HfAu5 (space group Cmmm)
functional: DFT (r2SCAN)
formation energy: -0.27 eV/atom

CaY2O4 (space group Fd-3m)
functional: DFT (r2SCAN)
electronic permittivity: 3.47
lowest optical vibration at Γ: 94 cm⁻¹
highest vibration at Γ, with the longitudinal shift: 588 cm⁻¹

C10H9ClN2O (space group P-1)
functional: r2SCAN+rVV10
energy above hull: 279 meV/atom
cohesive energy: 4.97 eV/atom
density: 1.57 g/cm³

Gd3RuO7 (space group Cmcm), (010) plane strained biaxially by -2.25%, remaining dimensions unchanged
functional: DFT-PBEsol
calculated band gap: 0.00 eV

ZnSeO3·H2O (space group P21/c), electrons
functional: r2SCAN+SOC
Seebeck coefficient at 300 K (doping 1e+18 per cm³): -728 μV/K
Seebeck coefficient at 300 K (doping 1e+19 per cm³): -530 μV/K
Seebeck coefficient at 300 K (doping 1e+20 per cm³): -334 μV/K
Seebeck coefficient at 300 K (doping 1e+21 per cm³): -152 μV/K

C13H14AgF3N2O5S (space group P-1)
functional: r2SCAN+rVV10
mean Bader basin volume (F): 15.3 Å³

C3H4N4Na2O7 (space group C2/c)
functional: hybrid DFT (HSE06)
calculated band gap: 2.81 eV

chalcopyrite MgSnAs2, Fe_Sn center
functional: hybrid DFT (HSE06)
transition level above valence band (-1/-2): 1.28 eV
transition level below conduction band (-1/-2): 0.01 eV

TiCo4Al3 (space group I4/mmm)
functional: DFT (r2SCAN)
resistivity times mean free path along worst axis: 380 ×10⁻¹⁶ Ω m²

BaAlNbO5 (space group C2/c), holes
functional: HSE06+SOC
Seebeck coefficient at 600 K (doping 1e+18 per cm³): 782 μV/K
Seebeck coefficient at 600 K (doping 1e+19 per cm³): 584 μV/K
Seebeck coefficient at 600 K (doping 1e+20 per cm³): 386 μV/K
Seebeck coefficient at 600 K (doping 1e+21 per cm³): 192 μV/K

LiSrPd (space group P4/nmm)
functional: DFT (r2SCAN)
field gradient's asymmetry (Pd): 0.00
quadrupole coupling size (Pd): 89.8 MHz
highest NQR line (Pd): 26.9 MHz

LiGeSbSe3 (space group P3m1)
functional: DFT (r2SCAN)
electron effective mass: 0.30 m_e